CaZrN2 (space group I-42d) | PET-MAD-S 1.6 (machine-learned potential) | volume of the unit cell (16 atoms): 267.0 Å³